{"compound": "FePt2Au", "space_group": "P4/mmm", "method": "r2SCAN", "energy above hull [meV/atom]": 31, "cohesive energy [eV/atom]": 5.06, "states at Fermi level [per eV per atom]": 0.44, "unenhanced Sommerfeld coefficient [mJ/(mol K²)]": 4.12, "density [g/cm³]": 17.49, "formation energy with spin-orbit coupling [eV/atom]": -0.186}
{"compound": "tetragonal ordered Mg2.5Zn0.5Sn2", "space_group": "P4/mmm", "method": "r2SCAN", "energy above hull [meV/atom]": 167, "cohesive energy [eV/atom]": 2.34, "states at Fermi level [per eV per atom]": 0.41, "unenhanced Sommerfeld coefficient [mJ/(mol K²)]": 4.85, "density [g/cm³]": 4.89, "formation energy with spin-orbit coupling [eV/atom]": -0.032}
{"compound": "orthorhombic CuNi2Hf", "space_group": "Pmmn", "method": "r2SCAN", "energy above hull [meV/atom]": 47, "cohesive energy [eV/atom]": 5.24, "states at Fermi level [per eV per atom]": 0.47, "unenhanced Sommerfeld coefficient [mJ/(mol K²)]": 4.44, "density [g/cm³]": 11.44, "formation energy with spin-orbit coupling [eV/atom]": -0.354}
{"compound": "tetragonal MnTi4", "space_group": "I4/m", "method": "r2SCAN", "energy above hull [meV/atom]": 13, "cohesive energy [eV/atom]": 4.43, "states at Fermi level [per eV per atom]": 1.07, "unenhanced Sommerfeld coefficient [mJ/(mol K²)]": 12.60, "density [g/cm³]": 5.25}
{"compound": "tetragonal Ni12Y", "space_group": "I4/mmm", "method": "r2SCAN", "energy above hull [meV/atom]": 46, "cohesive energy [eV/atom]": 4.70, "states at Fermi level [per eV per atom]": 1.47, "unenhanced Sommerfeld coefficient [mJ/(mol K²)]": 45.1, "density [g/cm³]": 8.56}
{"compound": "Ca2Cu4In3", "space_group": "Cmce", "method": "r2SCAN", "energy above hull [meV/atom]": 115, "cohesive energy [eV/atom]": 3.21, "states at Fermi level [per eV per atom]": 0.40, "unenhanced Sommerfeld coefficient [mJ/(mol K²)]": 8.37, "density [g/cm³]": 6.37}
{"compound": "Au4Ge2Bi3", "space_group": "P-1", "method": "r2SCAN", "energy above hull [meV/atom]": 77, "cohesive energy [eV/atom]": 3.08, "states at Fermi level [per eV per atom]": 0.38, "unenhanced Sommerfeld coefficient [mJ/(mol K²)]": 8.10, "density [g/cm³]": 12.57, "formation energy with spin-orbit coupling [eV/atom]": 0.091}
{"compound": "Ta3Te4S2", "space_group": "C2/m", "method": "r²SCAN+rVV10", "energy above hull [meV/atom]": 37, "cohesive energy [eV/atom]": 5.25, "states at Fermi level [per eV per atom]": 0.32, "unenhanced Sommerfeld coefficient [mJ/(mol K²)]": 6.75, "density [g/cm³]": 8.22, "formation energy with spin-orbit coupling [eV/atom]": -0.671}
{"compound": "tetragonal Ga2Cu4Ba", "space_group": "I4/mcm", "method": "r2SCAN", "energy above hull [meV/atom]": 73, "cohesive energy [eV/atom]": 3.50, "states at Fermi level [per eV per atom]": 0.49, "unenhanced Sommerfeld coefficient [mJ/(mol K²)]": 8.05, "density [g/cm³]": 7.38}
{"compound": "tetragonal Zn4Ag3Cu", "space_group": "P4/mmm", "method": "r2SCAN", "energy above hull [meV/atom]": 24, "cohesive energy [eV/atom]": 2.35, "states at Fermi level [per eV per atom]": 0.23, "unenhanced Sommerfeld coefficient [mJ/(mol K²)]": 4.40, "density [g/cm³]": 9.13}
{"compound": "tetragonal Ru2CaGeSi", "space_group": "I4mm", "method": "r2SCAN", "energy above hull [meV/atom]": 0.0, "cohesive energy [eV/atom]": 5.32, "states at Fermi level [per eV per atom]": 0.33, "unenhanced Sommerfeld coefficient [mJ/(mol K²)]": 3.90, "density [g/cm³]": 6.54}
{"compound": "rhombohedral InAg5", "space_group": "R32", "method": "r2SCAN", "energy above hull [meV/atom]": 0.0, "cohesive energy [eV/atom]": 2.83, "states at Fermi level [per eV per atom]": 0.24, "unenhanced Sommerfeld coefficient [mJ/(mol K²)]": 3.36, "density [g/cm³]": 10.09}
{"compound": "cubic IrOsSc2", "space_group": "Fm-3m", "method": "r2SCAN", "energy above hull [meV/atom]": 15, "cohesive energy [eV/atom]": 6.60, "states at Fermi level [per eV per atom]": 0.47, "unenhanced Sommerfeld coefficient [mJ/(mol K²)]": 4.40, "density [g/cm³]": 11.92, "formation energy with spin-orbit coupling [eV/atom]": -0.752}
{"compound": "tetragonal AlMg", "space_group": "P4/mmm", "method": "r2SCAN", "energy above hull [meV/atom]": 24, "cohesive energy [eV/atom]": 2.64, "states at Fermi level [per eV per atom]": 0.37, "unenhanced Sommerfeld coefficient [mJ/(mol K²)]": 1.76, "density [g/cm³]": 2.26}
{"compound": "Rh3Ir2Zn", "space_group": "P4/mmm", "method": "r2SCAN", "energy above hull [meV/atom]": 42, "cohesive energy [eV/atom]": 5.46, "states at Fermi level [per eV per atom]": 1.07, "unenhanced Sommerfeld coefficient [mJ/(mol K²)]": 15.12, "density [g/cm³]": 15.21, "formation energy with spin-orbit coupling [eV/atom]": -0.133}
{"compound": "rhombohedral Zn8PdMg3", "space_group": "R3m", "method": "r2SCAN", "energy above hull [meV/atom]": 34, "cohesive energy [eV/atom]": 1.97, "states at Fermi level [per eV per atom]": 0.27, "unenhanced Sommerfeld coefficient [mJ/(mol K²)]": 7.7, "density [g/cm³]": 6.36}